Simulation summary

formula; space group; system; functional; remark; result
La1 Rh1 Zn1; Pnma, no. 62; -; r2SCAN; -; B0 87 GPa
K1 Na1 O6 Ru2 (001) surface; C2/c, no. 15; film thickness 13.7 Å; PBEsol; "not the ground state; doubtful: the cells may be in different spin or electronic states, so their differences needn't come from the stated change"; VBM depth below vacuum 4.55 eV
Ba1 Mn1 O6 W1; P312, no. 149; -; LAK; -; largest local spin magnetic moment μ_spin 2.887 μ_B
Ba6Mg5Ag; Cmmm; -; r2SCAN; -; "barium 5p occupation number per atom 6.0; occupied Ba 5p band centre relative to EF -14.25 eV; silver 4d occupation number per atom 9.9; occupied Ag 4d band centre relative to EF -4.52 eV"